Computed values

At the r2SCAN+rVV10 level, Er5CuS4 (C2/m) shows a shear modulus of 56 GPa and a Young's modulus of elasticity of 141 GPa.
At the r2SCAN+rVV10 shifted to the HSE06 gap level, monoclinic Si2TeSe3 (Cm, monoclinic) shows a RI (long-wavelength limit) of 2.38, an electronic part of the relative permittivity (ε_el) of 5.69, an optical constant n at 589 nm of 2.54, a long-wavelength birefringence of 0.342, an optical anisotropy Δn (589 nm) of 0.404 and a direct absorption onset at α = 1 μm⁻¹ of 2.73 eV.
At the r2SCAN+rVV10 level, the SiS2(010) [Ibam]/ScVO4(101) [I4_1/amd] interface shows an interface separation energy of 0.29 J m-2, a shortest film–substrate distance of 2.87 angstrom and an interfacial dipole energy of -0.25 eV.
At the DFT-PBEsol level, tetragonal Cu2AlBS4 (I-4, tetragonal) shows a V/N of 15.8 A^3/atom.